compound	symmetry	system	functional	remark	result
C-type yttria	-	germanium–nitrogen complex (Ge_Y–N_O)	HSE06 hybrid DFT	Ge_Y–N_O(+5) may not be converged	binding energy (positive if they attract) (Fermi level at the host's own trapped hole's level) 0.20 eV
monoclinic gallium(III) oxide	-	nitrogen–lithium complex (N_O–Liᵢ)	HSE06 hybrid DFT	-	binding energy (positive if they attract) (N_O(+1) + Li_i(+1) → N_O–Li_i(+2)) -0.18 eV; binding energy (positive if they attract) (N_O(0) + Li_i(+1) → N_O–Li_i(+1)) 0.02 eV; binding energy (positive if they attract) (N_O(-1) + Li_i(+1) → N_O–Li_i(0)) 0.56 eV
zinc-blende gallium(III) arsenide	-	nitrogen–oxygen complex (N_As–O_As)	r2SCAN meta-GGA	the host may rearrange around N_As–O_As(-1); the host may rearrange around O_As(-1)	binding energy (positive if they attract) (N_As(0) + O_As(-1) → N_As–O_As(-1)) 0.39 eV
ordered Hf₀.₅Zr₀.₅O₂	Pc	fluorine–fluorine complex (F_O–F_O), an ordered alloy	r2SCAN meta-GGA	-	binding energy (positive if they attract) (F_O(+1) + F_O(+1) → F_O–F_O(+2)) -0.16 eV
bixbyite indium(III) oxide	-	carbon–gallium complex (C_O–Ga_In)	HSE06 hybrid DFT	C_O–Ga_In(+6) may not be converged; C_O(+6) may not be converged	binding energy (positive if they attract) (C_O(+6) + Ga_In(0) → C_O–Ga_In(+6)) 1.56 eV
A-type lanthana	-	strontium–yttrium complex (Sr_La–Y_La)	HSE06 hybrid DFT	-	binding energy (positive if they attract) (Sr_La(0) + Y_La(0) → Sr_La–Y_La(0)) 0.17 eV; binding energy (positive if they attract) (Sr_La(-1) + Y_La(0) → Sr_La–Y_La(-1)) 0.01 eV
rutile stannic oxide	P4₂/mnm	niobium–zinc complex (Nb_Sn–Zn_Sn)	HSE06 hybrid DFT	-	binding energy (positive if they attract) (Nb_Sn(+1) + Zn_Sn(0) → Nb_Sn–Zn_Sn(+1)) 0.56 eV; binding energy (positive if they attract) (Nb_Sn(+1) + Zn_Sn(-1) → Nb_Sn–Zn_Sn(0)) 1.13 eV; binding energy (positive if they attract) (Nb_Sn(+1) + Zn_Sn(-2) → Nb_Sn–Zn_Sn(-1)) 1.47 eV
4H-silicon carbide	-	boron–vacancy complex (B_Si–v_Si)	HSE06 hybrid DFT	B_Si–v_Si(0) can rearrange into a lower defect; B_Si–v_Si can rearrange into a lower defect; v_Si can rearrange into a lower defect	binding energy (positive if they attract) (B_Si(0) + v_Si(0) → B_Si–v_Si(0)) 0.94 eV
wurtzite aluminum nitride	P6₃mc	germanium–lithium complex (Ge_Al–Li_Al)	PBE0	-	binding energy (positive if they attract) (Ge_Al(+1) + Li_Al(0) → Ge_Al–Li_Al(+1)) 0.28 eV; binding energy (positive if they attract) (Ge_Al(+1) + Li_Al(-1) → Ge_Al–Li_Al(0)) 0.73 eV; binding energy (positive if they attract) (Ge_Al(+1) + Li_Al(-2) → Ge_Al–Li_Al(-1)) 1.19 eV
wurtzite gallium(III) nitride	-	arsenic–arsenic complex (As_N–As_N)	r2SCAN meta-GGA	-	binding energy (positive if they attract) (As_N(+1) + As_N(+1) → As_N–As_N(+2)) 1.14 eV; binding energy (positive if they attract) (As_N(0) + As_N(+1) → As_N–As_N(+1)) 0.68 eV; binding energy (positive if they attract) (As_N(0) + As_N(0) → As_N–As_N(0)) -0.03 eV
hafnium orthosilicate (HfSiO₄)	I4₁/amd	aluminum–lanthanum complex (Al_Si–La_Hf)	HSE06 hybrid DFT	Al_Si–La_Hf can rearrange into a lower defect	binding energy (positive if they attract) (Fermi level at mid-gap) -0.47 eV; binding energy (positive if they attract) (Fermi level at the conduction band's bottom) -0.47 eV
carbon (C)	Fd-3m	boron–vacancy complex (B_C–v_C)	r2SCAN meta-GGA	B_C–v_C(-3) may not be converged	binding energy (positive if they attract) (B_C(-1) + v_C(-2) → B_C–v_C(-3)) -1.14 eV
zinc-blende Si₀.₅Ge₀.₅	F-43m	antimony–oxygen complex (Sb_Si–Oᵢ), an ordered alloy	HSE06 hybrid DFT	-	binding energy (positive if they attract) (Fermi level at the valence band's top) -0.06 eV; binding energy (positive if they attract) (Fermi level at mid-gap) -0.06 eV; binding energy (positive if they attract) (Fermi level at the conduction band's bottom) 0.09 eV; binding energy (positive if they attract) (between neutral defects) -0.06 eV
zircon (ZrSiO₄)	-	vacancy–vacancy complex (v_O–v_Si)	PBE0	the host may rearrange around v_O–v_Si(+1); v_O–v_Si can rearrange into a lower defect; the host may rearrange around v_Si(-1); v_Si can rearrange into a lower defect	binding energy (positive if they attract) (v_O(+2) + v_Si(-1) → v_O–v_Si(+1)) 4.15 eV
monoclinic zirconium dioxide	-	strontium–tantalum complex (Sr_Zr–Ta_Zr)	HSE06 hybrid DFT	-	binding energy (positive if they attract) (Fermi level at mid-gap) 0.52 eV; binding energy (positive if they attract) (Fermi level at the conduction band's bottom) 0.17 eV
rhombohedral perovskite LAO	-	fluorine–vacancy complex (F_O–v_Al)	HSE06 hybrid DFT	the host may rearrange around F_O–v_Al(+2); the host may rearrange around v_Al(+1); a level of F_O–v_Al may be missing	binding energy (positive if they attract) (F_O(+1) + v_Al(+1) → F_O–v_Al(+2)) 0.83 eV